Simulation summary

Task: estimate the HSE06 hybrid DFT result for FeScO3 (Pnma).
Answer: mean altermagnetic splitting in HSE06 0.030 eV